Simulation summary

| compound | space group | theory | result |
|---|---|---|---|
| Pb4Te2SeS | No. 10 | r2SCAN+rVV10 | m*_DOS (electrons) 0.28 m_e; effective density of states at the conduction band edge at room temperature 3.7e+18 cm⁻³; energy offset of the second conduction band from the first 0.03 eV; hole effective mass m_h* 0.16 m_e; density of states effective mass of holes 0.24 m_e; VB effective density of states at room temperature 3e+18 cm⁻³ |
| C26H22N6 | P-1 | r2SCAN+rVV10 | m*_DOS (electrons) 7.1 m_e; effective density of states at the conduction band edge at room temperature 4.7e+20 cm⁻³; energy offset of the second conduction band from the first 1.09 eV; hole effective mass m_h* 4.0 m_e; density of states effective mass of holes 4.4 m_e; VB effective density of states at room temperature 2.3e+20 cm⁻³ |
| LiAgSO4 | No. 82 | r2SCAN | m*_DOS (electrons) 0.62 m_e; effective density of states at the conduction band edge at room temperature 1.2e+19 cm⁻³; energy offset of the second conduction band from the first 4.44 eV; hole effective mass m_h* 8.4 m_e; density of states effective mass of holes 11 m_e; VB effective density of states at room temperature 9.5e+20 cm⁻³ |
| BaGaPO | No. 156 | r2SCAN | m*_DOS (electrons) 1.0 m_e; effective density of states at the conduction band edge at room temperature 2.7e+19 cm⁻³; energy offset of the second conduction band from the first 1.30 eV; hole effective mass m_h* 0.51 m_e; density of states effective mass of holes 1.2 m_e; VB effective density of states at room temperature 3.2e+19 cm⁻³ |
| Pb2Cu2Br7 | No. 12 | r2SCAN+rVV10 | m*_DOS (electrons) 7.9 m_e; effective density of states at the conduction band edge at room temperature 5.5e+20 cm⁻³; splitting between the lowest CB and the next like-spin CB 2.26 eV; hole effective mass m_h* 4.9 m_e; density of states effective mass of holes 4.8 m_e; VB effective density of states at room temperature 2.6e+20 cm⁻³ |
| Sr3LuCrO6 | R-3c | r2SCAN+U | m*_DOS (electrons) 4.5 m_e; effective density of states at the conduction band edge at room temperature 2.4e+20 cm⁻³; splitting between the lowest CB and the next like-spin CB 0.14 eV; hole effective mass m_h* 12 m_e; density of states effective mass of holes 16 m_e; VB effective density of states at room temperature 1.6e+21 cm⁻³ |
| CuZnF5 | P21/c | r2SCAN | m*_DOS (electrons) 8.4 m_e; effective density of states at the conduction band edge at room temperature 6.1e+20 cm⁻³; splitting between the lowest CB and the next like-spin CB 0.00 eV; hole effective mass m_h* 7.7 m_e; density of states effective mass of holes 9.9 m_e; VB effective density of states at room temperature 7.8e+20 cm⁻³ |
| NaLiNpS3 | No. 11 | r2SCAN | m*_DOS (electrons) 19 m_e; effective density of states at the conduction band edge at room temperature 2.1e+21 cm⁻³; splitting between the lowest CB and the next like-spin CB 0.00 eV; hole effective mass m_h* 9.8 m_e; density of states effective mass of holes 12 m_e; VB effective density of states at room temperature 1.1e+21 cm⁻³ |
| TlNiPdF5 | No. 74 | r2SCAN+U | m*_DOS (electrons) 2.8 m_e; effective density of states at the conduction band edge at room temperature 1.2e+20 cm⁻³; splitting between the lowest CB and the next like-spin CB 0.30 eV; hole effective mass m_h* 1.2 m_e; density of states effective mass of holes 3.5 m_e; VB effective density of states at room temperature 1.6e+20 cm⁻³ |
| K4Pr3NpS8 | No. 166 | r2SCAN+rVV10 | m*_DOS (electrons) 0.45 m_e; effective density of states at the conduction band edge at room temperature 7.5e+18 cm⁻³; splitting between the lowest CB and the next like-spin CB 0.03 eV; energy separation to the opposite-spin conduction band minimum 0.14 eV; hole effective mass m_h* 2.3 m_e; density of states effective mass of holes 2.9 m_e |
| Cu2MnTiS4 | No. 121 | r2SCAN | m*_DOS (electrons) 1.0 m_e; effective density of states at the conduction band edge at room temperature 2.6e+19 cm⁻³; splitting between the lowest CB and the next like-spin CB 0.16 eV; hole effective mass m_h* 2.5 m_e; density of states effective mass of holes 5.2 m_e; VB effective density of states at room temperature 2.9e+20 cm⁻³ |
| TmHI2 | No. 160 | r2SCAN+rVV10 | m*_DOS (electrons) 3.8 m_e; effective density of states at the conduction band edge at room temperature 1.9e+20 cm⁻³; energy offset of the second conduction band from the first 0.65 eV; hole effective mass m_h* 1.0 m_e; density of states effective mass of holes 1.8 m_e; VB effective density of states at room temperature 6.2e+19 cm⁻³ |
| KCdSbCl6 | No. 149 | r2SCAN+rVV10 | m*_DOS (electrons) 2.4 m_e; effective density of states at the conduction band edge at room temperature 9.1e+19 cm⁻³; energy offset of the second conduction band from the first 0.23 eV; hole effective mass m_h* 6.1 m_e; density of states effective mass of holes 10 m_e; VB effective density of states at room temperature 8.2e+20 cm⁻³ |
| La4CoO8 | No. 15 | r2SCAN+U | m*_DOS (electrons) 2.2 m_e; effective density of states at the conduction band edge at room temperature 8e+19 cm⁻³; splitting between the lowest CB and the next like-spin CB 0.04 eV; energy separation to the opposite-spin conduction band minimum 0.18 eV; hole effective mass m_h* 4.1 m_e; density of states effective mass of holes 5.9 m_e |
| Rb3MoF7 | Cm | r2SCAN+U | m*_DOS (electrons) 11 m_e; effective density of states at the conduction band edge at room temperature 9.3e+20 cm⁻³; splitting between the lowest CB and the next like-spin CB 0.04 eV; energy separation to the opposite-spin conduction band minimum 0.38 eV; density of states effective mass of holes 27 m_e; VB effective density of states at room temperature 3.4e+21 cm⁻³ |
| CsRbAs2P | No. 69 | r2SCAN+rVV10 | m*_DOS (electrons) 1.0 m_e; effective density of states at the conduction band edge at room temperature 2.7e+19 cm⁻³; energy offset of the second conduction band from the first 0.22 eV; hole effective mass m_h* 0.67 m_e; density of states effective mass of holes 0.67 m_e; VB effective density of states at room temperature 1.4e+19 cm⁻³ |